orthorhombic Hg₂GeSiO₆ [Pmn2₁, #31] | DFT (r2SCAN) | cell volume: 290.8 Å³ | number of formula units Z: 2 | volume per atom: 14.54 Å³
half-Heusler MgAuSn [F-43m] | DFT (PBE) | volume of the conventional unit cell (Z = 4): 275.8 Å³ | volume per atom: 22.98 Å³
rhombohedral magnesium telluride [R3m, #160] | DFT (r2SCAN) | unit cell volume (hexagonal axes, Z = 12): 811.2 Å³
hexagonal Hf₃Sn₃N₈ [P6̄, #174] | DFT (PBE) | cell volume V (14 atoms): 240.9 Å³
cubic K₂CoCl₆ [Fm3̄m, #225] | r2SCAN+U | cell volume: 897.8 Å³ | number of formula units Z: 4
rhombohedral NaKNb₂O₆ [R3, #146] | DFT (PBEsol) | conventional cell volume (hexagonal axes, 30 atoms): 377.2 Å³
Sr2Eu2Bi2O [I4/mmm] | DFT (r2SCAN) | unit cell volume: 428.7 Å³ | number of atoms in the cell: 14
orthorhombic ReAlGe [Cmcm, #63] | DFT (r2SCAN) | unit-cell volume (Z = 4): 171.4 Å³
Ti2MoCu [Fm-3m] | DFT (PBEsol) | volume of the conventional unit cell (Z = 4): 232.8 Å³
hexagonal SrTiB₄ [P6/mmm, #191] | MACE-MPA-0 (machine-learned potential) | unit cell volume (6 atoms): 63.55 Å³
monoclinic Ca₂N₂S [C2/c, #15] | DFT (r2SCAN) | volume of the conventional unit cell: 348.1 Å³ | number of formula units Z: 4
rhombohedral thallium bismuth sulfide [R3̄m, #166] | DFT (r2SCAN) | cell volume (hexagonal axes): 327.6 Å³ | number of formula units Z: 3 | volume per atom: 27.30 Å³
monoclinic AlGe [Cm, #8] | PET-MAD-S 1.6 (machine-learned potential) | unit-cell volume: 165.6 Å³ | number of formula units Z: 4 | volume per atom: 20.70 Å³
Nb4FeP [P4/mcc] | DFT (r2SCAN) | unit cell volume (12 atoms): 189.8 Å³ | volume per atom: 15.82 Å³
Pt5Cu [P-62m] | DFT (PBEsol) | unit cell volume (Z = 1): 87.56 Å³
orthorhombic Ti₅Si₂O [Immm, #71] | DFT (r2SCAN) | volume of the conventional unit cell: 225.8 Å³ | number of formula units Z: 2 | volume per atom: 14.11 Å³
orthorhombic titanium(III) oxychloride [Pmmn, #59] | r2SCAN+U+rVV10 | cell volume (6 atoms): 102.7 Å³
orthorhombic Sc₆Mn₂Zn [Immm, #71] | DFT (r2SCAN) | unit cell volume (Z = 4): 756.0 Å³
orthorhombic WMo₂ReS₈ [Pmm2, #25] | GFN1-xTB (tight binding) (remark: doubtful: it relaxed to a cell whose proportions differ from the given one's by over 8%) | cell volume V (Z = 1): 209.4 Å³
rhombohedral lead tetrafluoride [R3m, #160] | DFT (r2SCAN) | unit cell volume (hexagonal axes, Z = 3): 204.0 Å³
BaZnGe2O6 [R-3] | MACE-MPA-0 (machine-learned potential) | unit cell volume (hexagonal axes): 441.0 Å³ | number of formula units Z: 3
tetragonal NiAlSi [I4/mmm, #139] | DFT (r2SCAN) | cell volume (12 atoms): 166.2 Å³ | volume per atom: 13.85 Å³
γ-lithium iron(III) oxide | DFT (r2SCAN) | unit cell volume (Z = 4): 141.9 Å³
cubic Pt₂AgSn [Fm3̄m, #225] | SCAN | cell volume (16 atoms): 266.3 Å³ | volume per atom: 16.64 Å³
tetragonal TiNb₃Ru₄ [P4/mmm, #123] | DFT (PBE) | cell volume V: 124.8 Å³ | number of formula units Z: 1 | volume per atom: 15.60 Å³
trigonal InTa₂N₂ [P3̄, #147] | DFT (r2SCAN) | cell volume (Z = 15): 1066 Å³
Be2MnCl6 [C2/c] | r2SCAN+U | cell volume (36 atoms): 840.2 Å³
cubic ZrO2 [Fm-3m] | DFT (r2SCAN) | unit cell volume: 132.0 Å³ | number of atoms in the cell: 12
triclinic C₆H₁₂S₂ [P1̄, #2] | rVV10 | unit cell volume (Z = 2): 392.8 Å³
U2SbTe [R-3m] | r2SCAN+rVV10 | cell volume (hexagonal axes): 368.2 Å³ | number of formula units Z: 3
tetragonal Sr₃LaIn₄ [P4/mmm, #123] | SevenNet-0 (machine-learned potential) | cell volume V: 263.8 Å³ | number of atoms in the cell: 8
tetragonal NaLiHgTe₂ [P4̄m2, #115] | PBE+D3(BJ) | volume of the conventional unit cell (Z = 1): 150.0 Å³